Within HSE06+D3, orthorhombic F1 H1 S1 in #19 is found to have a volume of the unit cell of 161.3 Å³ and a number of atoms in the cell of 12.

Within SevenNet-l3i5 (machine-learned potential), cubic Ir1 Pt7 in #225 is found to have a volume of the unit cell of 497.8 Å³ and a number of formula units Z of 4.

orthorhombic Ca3 Co2 La1 N4 Ni2 in #35 was studied in GGA-PBEsol, where its volume of the unit cell equals 352.8 Å³ and its number of formula units Z equals 2.

Within MACE-MPA-0 (machine-learned potential), monoclinic Cd1 Li1 Na1 O2 in #12 is found to have a volume of the unit cell (Z = 4) of 276.1 Å³.

cubic Ag1 Sn1 Tm1 in #216 was studied in r2SCAN+rVV10, where its volume of the unit cell equals 287.5 Å³ and its number of formula units Z equals 4.

uvarovite (Ca3Cr2Si3O12) was studied in AM05, where its volume of the unit cell equals 1726 Å³ and its number of formula units Z equals 8.

orthorhombic Al1 Ca1 Cu1 in #74 was studied in r²SCAN, where its volume of the unit cell equals 227.0 Å³, its number of formula units Z equals 4 and its volume per atom equals 18.92 Å³.

cubic disilver oxide in #224 was studied in LDA, where its volume of the unit cell equals 99.70 Å³, its number of formula units Z equals 2 and its volume per atom equals 16.62 Å³.